According to r2SCAN meta-GGA, the (001) facet of Sc2TiN3 (I4/mmm) (remark: on (001), N next to Sc, H to N and Sc) has a r2SCAN NH3* dissociation barrier of 0.68 eV, a DFT-r2SCAN reaction barrier for NH3 dissociation starting from the free molecule and clean surface of 0.11 eV and an ETS(NH3 dissociation, r²SCAN) of 0.113 eV.

At the r2SCAN meta-GGA level, the (10-2) surface of Hg4In5Se (R-3m) (remark: on (10−2), nearest to Hg and In) shows a r2SCAN NH3* dissociation barrier of 2.12 eV, a DFT-r2SCAN reaction barrier for NH3 dissociation starting from the free molecule and clean surface of 1.61 eV and an ETS(NH3 dissociation, r²SCAN) of 1.609 eV.